Computed values

Task: estimate the r²SCAN result for Ag6In (space group C2/m).
Answer: average distance from the In site to its 12 nearest neighbors 2.949 angstrom